First-principles data

1. SrCuBe2F8 [C2/m]: r2SCAN shifted to the HSE06 gap nb(589 nm) 1.38, RI at 589 nm (25° from the c axis) 1.39, refractive index at 589 nm in a direction 31° from the a axis 1.40
2. PtICl3 [C2/m]: r2SCAN+rVV10 shifted to the HSE06 gap RI at 589 nm (7° from the c axis) 2.94, refractive index at 589 nm nearly parallel to a* 3.85, nb(589 nm) 3.97
3. CeEuAgTe3 [Cmcm]: r2SCAN+rVV10 shifted to the HSE06 gap refractive index along the a axis at 589 nm 2.79, nb(589 nm) 2.75, n (E ∥ c, λ = 589 nm) 2.78
4. CsEu(BH4)3 [P21212]: r2SCAN shifted to the HSE06 gap refractive index along the a axis at 589 nm 1.66, nb(589 nm) 1.67, n (E ∥ c, λ = 589 nm) 1.66
5. Ba3Bi2O6 [I4/mmm]: r2SCAN shifted to the HSE06 gap n⊥c (λ = 589 nm) 2.60, n (E ∥ c, λ = 589 nm) 2.32
6. Cs3Ce3ThSe8 [R-3m]: r2SCAN+rVV10 shifted to the HSE06 gap n⊥c (λ = 589 nm) 2.15, n (E ∥ c, λ = 589 nm) 2.03
7. C38H12F10N4 [P-1]: r2SCAN+rVV10 shifted to the HSE06 gap refractive index at 589 nm in a direction 19° from the a axis 1.74, refractive index at 589 nm approximately along c* 2.31, real part of the refractive index at 589 nm with the electric field 26° off the b axis 4.41
8. technetium(III) chloride (TcCl3) [R-3m]: r2SCAN+rVV10 shifted to the HSE06 gap n (E ∥ c, λ = 589 nm) 2.69